Calculated properties

Task: estimate the r2SCAN result for MgNi15Ge4 in #123.
Answer: 3d-projected local density of states at the Fermi level per eV per nickel atom 0.66, 4s-projected local density of states at the Fermi level per eV per germanium atom 0.018 and 4p-projected local density of states at the Fermi level per eV per germanium atom 0.11

Task: estimate the r2SCAN result for Ba2AuZn7 in #115.
Answer: L* 86, redness (a*) 1, color parameter b* 4 and C* 4

Q: What does r²SCAN+rVV10 give for BaCaCdSb2 in #36?
A: The centroid of the Ba-projected phonon DOS is 77 cm-1, the centroid of the Ca-projected phonon DOS is 160 cm-1, the centroid of the Cd-projected phonon DOS is 93 cm-1 and the centroid of the Sb-projected phonon DOS is 103 cm-1.

Q: What does r2SCAN give for Ga3Al5PAs7 in #160 (at a pressure of 4.5 GPa)?
A: The m_e* is 0.33 m_e.

Q: What does r2SCAN give for Ba5Ag2Bi in I4/mcm?
A: The ħω_p is 1.41 eV, the RMS Fermi velocity is 2.47 ×10⁵ m/s, the interconnect figure of merit ρλ is 65.6 ×10⁻¹⁶ Ω m², the minimum unscreened plasma frequency is 1.05 eV, the maximum Drude plasma frequency is 1.56 eV and the product of resistivity and electron mean free path along the most favourable axis is 55.1 ×10⁻¹⁶ Ω m².

Q: What does r²SCAN+DMFT at 600 K give for CoTiO3 in R3c?
A: The DMFT magnetic-ion character of the band-edge states (lesser of the two edge values, 0 if there is no gap or a broad band defines it) is 13 %.

Task: estimate the HSE06 result for melilite-type Sr2ZnGe2OS6.
Answer: optical dielectric constant 4.33, refr. index 2.08, linear birefringence 0.066, below-bandgap Fresnel reflectance 0.123 and clamped-ion polarisability 34.8 Å³ per formula unit

Q: What does SOGGA give for Zr2Ti2Zn in Cmmm?
A: The DOS near E_F (about ±0.2 eV) is 1.145 states/eV per atom.

Q: What does r²SCAN+rVV10 give for oxygen difluoride in #62?
A: The V_zz at the O nucleus is -47.1 ×10²¹ V/m², the asymmetry parameter of the electric field gradient at O is 0.29, the magnitude of the O quadrupole coupling constant is 29.2 MHz and the position of the highest-frequency peak in the oxygen NQR spectrum is 8.61 MHz.

Q: What does LDA give for an iron monoboride(100) slab in #63 (d_slab = 8.5 Å)?
A: The net spin moment is 0.67 μB/atom.

Q: What does r2SCAN give for NaYbCu2F8 in I422?
A: The energy above the convex hull is 0.0 meV/atom, the E_coh per atom is 4.31 eV/atom, the ρ is 5.48 g/cm3 and the E_form (SOC) is -2.831 eV/atom.

Task: estimate the r²SCAN+rVV10 result for BaCoP in #129.
Answer: Co–P nearest-neighbor distance 2.22 Å and Ba–P nearest-neighbor distance 3.22 Å

Q: What does r²SCAN+rVV10 give for Pm-3m NdZn(110) on Fm-3m PbSe(110) (remark: this method failed a lab check: work of separation)?
A: The ideal work of separation (W_sep) is 1.56 J/m^2.

Q: What does r2SCAN give for the (021) surface of Sr4Ca3Sn3N2 in Cmmm (ending in half a plane of Sn over Sr)?
A: The work function φ is 2.66 eV.

Q: What does r²SCAN+rVV10 give for CsTl2SF in P21/m?
A: The energy above the convex hull is 58 meV/atom, the E_coh per atom is 3.25 eV/atom, the ρ is 6.53 g/cm3 and the E_form (SOC) is -1.319 eV/atom.

Q: What does isotropic Eliashberg theory in r²SCAN give for Zr8O2N3 in #12?
A: The T_c (isotropic Migdal–Eliashberg) is 3.1 K.

Q: What does HSE06 + spin-orbit coupling give for p-type carriers in calcium zinc arsenate hydroxide in #19?
A: The S (600 K, doping 1e+18 cm⁻³) is 753 μV K⁻¹, the S (600 K, doping 1e+19 cm⁻³) is 554 μV K⁻¹, the S (600 K, doping 1e+20 cm⁻³) is 356 μV K⁻¹ and the S (600 K, doping 1e+21 cm⁻³) is 155 μV K⁻¹.

Q: What does HSE06 give for neutral antisite indium on the antimony sublattice in CoNiInSb in #51 (simulation box of 32 atoms)?
A: The DOS near E_F (about ±0.4 eV) is 0.328 states/eV per atom, the spin polarization P close to the Fermi level is 4.67 %, the net magnetic moment of the simulation cell (spin only) is 11.11 μB and the maximum atom-resolved spin moment is 1.726 μB.

Task: estimate the r²SCAN + spin-orbit coupling result for p-type carriers in Ti3SnO8 in #71.
Answer: peak τ-scaled power factor σS²/τ at 300 K 6.0 ×10¹⁰ W/(m K² s), peak τ-scaled power factor σS²/τ at 600 K 16 ×10¹⁰ W/(m K² s) and peak τ-scaled power factor σS²/τ at 900 K 27 ×10¹⁰ W/(m K² s)

Q: What does PET-OMAD-S (machine-learned potential) give for K substituting for Sr in SrNiSn3 in I4mm (1 in 5)?
A: The substitutional energy is 1.25 eV.

Task: estimate the r²SCAN shifted to the HSE06 gap + spin-orbit coupling result for PbRhIO6 in #149.
Answer: refractive index extrapolated to infinite wavelength 2.29, optical dielectric constant 5.26, refractive index at a wavelength of 589 nm 2.43, optical anisotropy Δn in the long-wavelength limit 0.152, birefringence (λ = 589 nm) 0.204 and direct absorption onset at α = 1 μm⁻¹ 2.75 eV

Q: What does r2SCAN give for Sr2W2N5 in #12?
A: The 44 component of the elastic stiffness tensor in Voigt notation is 73.3 GPa, the 55 component of the elastic stiffness tensor in Voigt notation is 63.7 GPa, the 66 component of the elastic stiffness tensor in Voigt notation is 64.8 GPa, the 15 component of the elastic stiffness tensor in Voigt notation is -11.7 GPa, the 25 component of the elastic stiffness tensor in Voigt notation is 24.5 GPa and the 35 component of the elastic stiffness tensor in Voigt notation is -6.9 GPa.

Q: What does r²SCAN+U give for Rb2LiFeMo3O12 in #62?
A: The m_e* (DOS) is 19 m_e, the 300 K effective density of conduction-band states N_C is 2.1e+21 per cm³, the spacing of the two lowest conduction bands in the spin channel of the CBM is 0.00 eV, the effective mass (holes) is 8.2 m_e, the hole DOS mass m_dh is 7.2 m_e and the effective density of states in the valence band at 300 K is 4.9e+20 per cm³.

Q: What does r²SCAN+rVV10 give for KYbBr3 in #8?
A: The energy above the convex hull is 83 meV/atom, the E_coh per atom is 3.57 eV/atom, the ρ is 4.18 g/cm3 and the E_form (SOC) is -2.021 eV/atom.

Task: estimate the MACE-MPA-0 (machine-learned potential) result for LaMnSbO6 in #149 ((10-10) biaxial strain, ε = -2%).
Answer: softest optical mode frequency at q = 0 (negative if unstable) 106.4 cm-1

Q: What does r2SCAN give for La5Zn2Sn in #140?
A: The net spin moment is 0.11 μB/atom.

Task: estimate the HSE06 result for BaSrLaWO6 in P-1.
Answer: calculated bandgap energy 1.12 eV

Q: What does r2SCAN give for MgScS2 in #166?
A: The reflectivity at 450 nm is 14 %, the reflectivity at 550 nm is 10 %, the reflectivity at 633 nm is 16 % and the reflectivity at 650 nm is 20 %.

Q: What does r²SCAN+rVV10 shifted to the HSE06 gap give for Tl3Pm2ErTe6 in #12?
A: The real part of the refractive index for E ∥ b at 589 nm is 3.56, the n(589 nm) at 4° from the a axis is 3.56 and the refractive index n for 589 nm light polarised almost normal to the a–b plane is 3.59.

Q: What does r²SCAN + spin-orbit coupling give for V12MnSi3 in #47?
A: The magnetocrystalline anisotropy K is 0.016 MJ/m³, the magnetocrystalline energy is 0.021 meV per magnetic atom and the μ₀M_spin is 0.05 T.

Task: estimate the r²SCAN and r²SCAN+rVV10 result for SrCaMgAs2 in #36.
Answer: optical dielectric constant 7.73, ionic part of the relative permittivity 7.45, refr. index 2.78, linear birefringence 0.015, below-bandgap Fresnel reflectance 0.222 and clamped-ion polarisability 21.7 Å³ per formula unit

Task: estimate the HSE12s result for CsCl-type cobalt monosilicide in #221 (-0.5% [001] uniaxial strain).
Answer: softest optical mode frequency at q = 0 (negative if unstable) 274.8 cm-1